DFT results

compound	space group	theory	result
Pt5Pd5Nb2	C2/m, monoclinic	r²SCAN	field gradient Vzz (Nb) 3.07 ×10²¹ V/m²; field gradient's asymmetry (Nb) 0.07; quadrupole coupling size (Nb) 23.7 MHz; highest NQR line (Nb) 3.95 MHz
HfSc3Li3Se8	R-3m, rhombohedral	r²SCAN	field gradient Vzz (Li) 0.008 ×10²¹ V/m²; field gradient's asymmetry (Li) 0.92; quadrupole coupling size (Li) 0.0080 MHz; highest NQR line (Li) 0.0045 MHz; field gradient Vzz (Sc) -0.26 ×10²¹ V/m²; field gradient's asymmetry (Sc) 0.40
AlIn3Ag6	P21/m, monoclinic	r²SCAN	field gradient Vzz (Al) -0.32 ×10²¹ V/m²; field gradient's asymmetry (Al) 0.03; quadrupole coupling size (Al) 1.15 MHz; highest NQR line (Al) 0.344 MHz
SrHfTiIr2	I-4m2	r²SCAN	field gradient Vzz (Ti) 3.47 ×10²¹ V/m²; field gradient's asymmetry (Ti) 0.00; quadrupole coupling size (Ti) 20.7 MHz; highest NQR line (Ti) 4.44 MHz
Sr6As2PN	P21/c, monoclinic	r²SCAN+rVV10	field gradient Vzz (N) 1.15 ×10²¹ V/m²; field gradient's asymmetry (N) 0.77; quadrupole coupling size (N) 0.568 MHz; highest NQR line (N) 0.535 MHz
PbS2O3	Pbca, orthorhombic	r²SCAN+rVV10	field gradient Vzz (Pb) -9.22 ×10²¹ V/m²; field gradient's asymmetry (Pb) 0.54
Ca2PtCu4Ge3	P-4m2	r²SCAN	field gradient Vzz (Ca) 0.50 ×10²¹ V/m²; field gradient's asymmetry (Ca) 0.66; quadrupole coupling size (Ca) 0.494 MHz; highest NQR line (Ca) 0.101 MHz
ZrInTlSe3	P21/m, monoclinic	r²SCAN+rVV10	field gradient Vzz (Zr) -1.35 ×10²¹ V/m²; field gradient's asymmetry (Zr) 0.25; quadrupole coupling size (Zr) 5.73 MHz; highest NQR line (Zr) 1.70 MHz